First-principles data

At the MS1 level, InGaAsP (I212121, orthorhombic) shows a unit cell volume of 389.3 Å³ and a number of formula units Z of 4.
At the r²SCAN+rVV10 level, LaCmBr6 (R3) shows a cell volume V (hexagonal axes, 24 atoms) of 906.2 Å³.
According to DFT (r2SCAN), Ba5OTe4 (P4/nmm) has a cell volume V of 791.2 Å³, a number of atoms in the cell of 20 and a volume per atom of 39.56 Å³.
According to rVV10, HfWS2Te2 (P3m1, trigonal) has a unit-cell volume of 145.8 Å³ and a number of atoms in the cell of 6.
At the hybrid DFT (HSE06) level, Zr3TiPt4Pd8 (I4/mmm, tetragonal) shows a cell volume V of 501.0 Å³ and a number of formula units Z of 2.
At the DFT (r2SCAN) level, Ti4V7ReO28 (R3, rhombohedral) shows a volume of the unit cell (hexagonal axes) of 1914 Å³ and a number of atoms in the cell of 120.
According to r²SCAN+D3(BJ)-ATM, La2SeS (P4/mmm, tetragonal) has a unit cell volume of 106.8 Å³ and a number of atoms in the cell of 4.
At the DFT (r2SCAN) level, Na2Se2S (Cmc21, orthorhombic) shows a unit-cell volume of 477.6 Å³ and a number of formula units Z of 4.
At the r²SCAN+rVV10 level, TlCdFCl2 (P21/m, monoclinic) shows a cell volume of 241.6 Å³ and a number of formula units Z of 2.
At the hybrid DFT (HSE06) level, AgTeF6 (Fm-3m) shows a volume of the conventional unit cell (32 atoms) of 663.0 Å³ and a volume per atom of 20.72 Å³.
At the r²SCAN+D3(BJ) level, Ta4SeS7 (Pm) shows a unit cell volume of 235.8 Å³ and a number of formula units Z of 1.
According to MACE-MPA-0 (machine-learned potential), HfZrTi2O8 (I-4m2, tetragonal) has a volume of the unit cell of 301.0 Å³ and a number of atoms in the cell of 24.